Task: estimate the r2SCAN result for tetragonal CrNb$_2$Ti$_8$Sb$_5$ (I422).
Answer: volume 18.4 Å³ per atom

Task: estimate the r2SCAN with spin–orbit coupling result for Hf2CrZn (P4/mmm).
Answer: spin magnetisation 0.25 T

Q: What does the RPA on a reaction (on r2SCAN's orbitals) give for cubic Ga$_6$Pt$_7$Sc$_4$ (Im$\bar{3}$m)?
A: The energy given off on taking up N2 by the RPA is 3.98 eV per molecule.

Task: estimate the r2SCAN with HSE06 band edges result for P on O's site in wurtzite ZnO (P63mc) (in the growth that favours it most).
Answer: formation energy with Fermi level at valence band top (charge 0) 2.72 eV and formation energy with Fermi level at valence band top (charge -1) 4.58 eV